Compound	Space group	Functional	N(E_F) with SOC [per eV per atom]
tetragonal Cl5CuRbTl2	I4/mcm	r2SCAN+rVV10	0.41
orthorhombic CuS4SnV	Imma	DFT (r2SCAN)	0.19
monoclinic SnTe4Y4	C2/m	r2SCAN+rVV10	0.08
orthorhombic Al4AuNiY2	Amm2	DFT (r2SCAN)	0.22
tetragonal CuMnO6Te	P4_2nm	r2SCAN+U	0.16
cubic AsBaPt	-	r2SCAN+rVV10	0.27
Ra4Ni3CoS8	Amm2	DFT (r2SCAN)	0.26
Ba6AgSe2I3	C2/m	r2SCAN+rVV10	0.30